Simulation summary

PET-MAD-S 1.6 (machine-learned potential) run on boron subarsenide (B6As) finished: unit cell volume (hexagonal axes, Z = 6) = 387.0 Å³
r2SCAN+rVV10 run on antimonyl bromide (space group P4/nmm) finished: unit cell volume (Z = 2) = 118.8 Å³
r2SCAN meta-GGA run on inverse spinel MgGa2O4 (space group Imma) finished: unit cell volume = 282.5 Å³, number of atoms in the cell = 28
r2SCAN meta-GGA run on SrCuHgF6 (space group C2) finished: unit cell volume (Z = 4) = 530.6 Å³, volume per atom = 14.74 Å³
optB86b-vdW run on Ge3Te4 (space group R-3m) finished: unit cell volume (hexagonal axes, Z = 3) = 575.4 Å³, volume per atom = 27.40 Å³
GFN1-xTB (tight binding) run on Ga2AlAs3 (space group Imm2) finished: unit cell volume = 278.4 Å³, number of formula units Z = 2, volume per atom = 23.20 Å³
r2SCAN meta-GGA run on Zr2In5 (space group P4/mbm) finished: unit cell volume = 332.1 Å³, number of atoms in the cell = 14
PET-OMat-S (machine-learned potential) run on Cs3SbAsI9 (space group P3m1) finished: unit cell volume (Z = 1) = 670.4 Å³
SevenNet-l3i5 (machine-learned potential) run on GeSiO4 (space group C2221) finished: unit cell volume (24 atoms) = 369.4 Å³, volume per atom = 15.39 Å³
r2SCAN meta-GGA run on CaZn (space group Pnma) finished: unit cell volume (8 atoms) = 210.1 Å³
PET-MAD-S 1.6 (machine-learned potential) run on Ba3In2Ge2 (space group Immm) finished: unit cell volume (14 atoms) = 479.6 Å³, volume per atom = 34.26 Å³
r2SCAN meta-GGA run on Sr5Ge2N6 (space group P212121) finished: unit cell volume (Z = 4) = 898.6 Å³